DFT results

crystal  space group  system  functional  remark  result
ScAlTiO5  Amm2  -  r2SCAN meta-GGA  -  incompressibility 187 GPa
Sr6Mn5O15  R32  -  r2SCAN+U and HSE06  -  maximum longitudinal piezoelectric stress coefficient 0.18 C/m2; longitudinal piezoelectric d constant maximised over direction 1.6 pC/N; largest piezoelectric shear constant d 3.4 pC/N; magnitude of the hydrostatic piezoelectric strain constant 0.0 pC/N; longitudinal piezoelectric g constant maximised over direction 12.1 mV m/N; largest squared thickness coupling factor 0.1 %
monoclinic HfO2  P21/c  Ca on Hf's site next to Sr on Hf's site  HSE06 hybrid DFT  the host may rearrange around Ca_Hf–Sr_Hf(-2)  transition level ε(2−/4−) measured from the VBM 2.19 eV; transition level ε(2−/4−) measured down from the CBM 3.49 eV
CuRu2(P2O7)2  P-1  -  r2SCAN meta-GGA  -  P–O nearest-neighbor distance 1.50 Å; Cu–O nearest-neighbor distance 1.92 Å; Ru–O nearest-neighbor distance 1.98 Å